| Crystal | Space group | Theory | Remark | Total magnetic moment [μB per formula unit] |
|---|---|---|---|---|
| L12 FePt3 | Pm-3m | LDA | not the ground state | 4.14 |
| rhombohedral TiLaO3 | R-3, no. 148 | PBE | another spin order may be lower | 1.0 |
| trigonal PtSnSe4 | P-3m1, no. 164 | HSE06+D3 | - | 0.00 |
| trigonal Pd3Te4 | P-3m1, no. 164 | r2SCAN | - | 0.00 |
| Mg7CuO8 | R-3m | LDA | another spin order may be lower | 1.00 |
| Th2AsP2 | P4/nmm | r2SCAN | - | 0.00 |
| Co2NCl | P3m1 | r2SCAN | another spin order may be lower | 3.25 |
| MgMnW3N5 | Cm | r2SCAN | - | 0.00 |
| NbRu | P4/mmm | r2SCAN | - | 0.00 |
| orthorhombic Ni2Pd2Cu | Cmcm, no. 63 | r2SCAN | another spin order may be lower | 2.07 |
| LaBiSbI3 | P3 | r2SCAN+rVV10 | - | 0.00 |
| orthorhombic ZrIrBe | Pnma, no. 62 | PBEsol | - | 0.00 |
| orthorhombic Mg2BeS3 | Imm2, no. 44 | r2SCAN | - | 0.00 |
| monoclinic LaSm3Bi8O18 | Cm, no. 8 | r2SCAN | 4f moments left out | 0.00 |
| tetragonal ScGa | P4/mmm, no. 123 | r2SCAN | - | 0.00 |
| monoclinic Mo3OsPt2 | P21/m, no. 11 | r2SCAN | - | 0.00 |